Calculated properties

Rh2PtAl3 in P4/mmm | PBEsol+DMFT | Sommerfeld coefficient γ 7.764 mJ/(mol K²)
intermetallic TiFe₂Ga in Fm3̄m | PBEsol+DMFT | Sommerfeld coefficient γ 18.652 mJ/(mol K²)
vanadium telluride (VTe₂) in R3m, at 1.5 GPa | PBEsol+DMFT | Sommerfeld coefficient γ 16.905 mJ/(mol K²)
intermetallic TiNbVSn (110) surface in F4̄3m, 9.1 Å film | PBEsol+DMFT | Sommerfeld coefficient γ 11.916 mJ/(mol K²)
hcp Ti | PBEsol+DMFT | Sommerfeld coefficient γ 2.575 mJ/(mol K²); vs lab value: Sommerfeld coefficient = 3.32 mJ/(mol K²) (hcp)
intermetallic TiGa₂, (001) slab, about 12 Å thick | PBEsol+DMFT | Sommerfeld coefficient γ 3.081 mJ/(mol K²)
Pd2AgSn in P4/mmm | PBEsol+DMFT (remark: doubtful: differences from other cells or methods may come from unequal k-meshes, smearings or other settings) | Sommerfeld coefficient γ 4.464 mJ/(mol K²)
intermetallic MgPtPd₂ in P4/mmm | PBEsol+DMFT | Sommerfeld coefficient γ 7.304 mJ/(mol K²)
intermetallic Co₄Ni₈Cu in C2/m | PBEsol+DMFT | Sommerfeld coefficient γ 339.2 mJ/(mol K²)
CaNiGe in P4/nmm | PBEsol+DMFT | Sommerfeld coefficient γ 6.297 mJ/(mol K²)
tantalum niobium tungsten carbide (Ta₃NbW₂C₃) in P3m1, P3m1 order with 0% unlike pairs | PBEsol+DMFT | Sommerfeld coefficient γ 8.001 mJ/(mol K²)
Ba3Nb2TiO9 in P-3m1, at 10 GPa | PBEsol+DMFT | Sommerfeld coefficient γ 13.50 mJ/(mol K²)